| Compound | Symmetry | System | Theory | Remark | Result |
|---|---|---|---|---|---|
| As1 C2 Ga1 Mn4 | P$\bar{6}$m2, hexagonal | (11$\bar{2}$0) surface plane, d$_{slab}$ = 7.3 Å | HSE06 | doubtful | workfunction 4.3 eV |
| Br6 Ga1 Rb1 Th1 | P$\bar{3}$1c, trigonal | - | r2SCAN+rVV10 | - | EFG V$_{zz}$ (Rb) 1.03 ×10²¹ V/m²; η of the EFG at Rb 0.00; magnitude of C$_{Q}$(Rb) 3.33 MHz; highest-frequency Rb NQR line 1.67 MHz; EFG V$_{zz}$ (Ga) 0.35 ×10²¹ V/m²; η of the EFG at Ga 0.00 |
| C$_{12}$H$_{24}$Si$_{3}$ | Fdd2, orthorhombic | - | r2SCAN+rVV10 | - | linear pressure coefficient of E$_{g}$ -103 meV/GPa; calculated band gap volume deformation potential 0.87 eV; calculated a$_{V}$ (lowest direct gap) 0.78 eV; bulk modulus under hydrostatic loading 8.4 GPa |
| melt-quenched amorphous Sn–Ga–Zn–O (18.9 at.% Sn, 14.1 at.% Ga, 4.1 at.% Zn and 63 at.% O) | - | - | r2SCAN+rVV10 | a learned potential made the glass | dens. 6.055 g/cm^3; modulus of elasticity in tension 125.186 GPa; mean cation coordination number 5.244; average distance between bonded atoms 2.002 Å; energy of formation -1.826 eV atom⁻¹ |
| As2 Mg1 Pd8 | Cm, monoclinic | - | r2SCAN | - | magnitude of C$_{Q}$(As) 42.7 MHz; highest-frequency As NQR line 22.8 MHz |
| orthorhombic stannous selenide | Pnma, orthorhombic | - | revPBE | - | elastic stiffness constant C$_{33}$ 18.2 GPa; elastic stiffness constant C$_{44}$ 21.0 GPa; elastic stiffness constant C$_{66}$ 7.9 GPa |
| Rh1 Sn1 Y1 | P$\bar{6}$2m, hexagonal | - | r2SCAN | - | bare intraband plasma frequency ħω_p 3.37 eV; lowest bare plasma energy over all polarisations 2.81 eV; lowest plasmon energy 14.49 eV; solar absorptivity of the opaque material 50 %; visible transmittance T$_{vis}$ at a film thickness of 10 nm 24 %; width of the hyperbolic region 0.00 eV |
| Ga3 Sr2 | Cmcm, orthorhombic | - | r2SCAN | - | crystallographic density D$_{x}$ 4.59 g/cm^3; energy relative to competing phases 9 meV per atom; cohesive energy 2.98 eV atom⁻¹; density of states at the Fermi energy 0.50 per eV per atom |